DFT results

CaMgF4 [P2_1/c] | DD-r2SCANH | calculated band-gap energy 13.36 eV
LiSrP [P63/mmc], start: r²SCAN | GW (G₀W₀@r2SCAN) | calculated band-gap energy 2.54 eV
C6H18N16O6 [P-1] | HSE06 | calculated band-gap energy 2.86 eV
La2CuIrO6 [C2/m] | HSE06 | calculated band-gap energy 1.59 eV
RbSnTe3 [P-1] | HSE06 | calculated band-gap energy 1.38 eV
Cs3BiTe3 [C2/c] | HSE06 | calculated band-gap energy 1.93 eV
Ba2FeLi [R3m] | SCAN+rVV10 | calculated band-gap energy 0.00 eV
C26H18Br2N2Ni [P-1] | HSE06 | calculated band-gap energy 3.52 eV
Sr2ZnPoO6 [C2/m] | r2SCAN | calculated band-gap energy 0.85 eV
Sn4Ge4SeS7 [P2_1] | HSE06 | calculated band-gap energy 1.24 eV
ErSiBO5 [P2_1/c] | r2SCAN (remark: 4f levels left out) | calculated band-gap energy 6.12 eV
KGaTe2 [I4/mcm] | DD-RSH-CAM with spin-orbit coupling | calculated band-gap energy 1.66 eV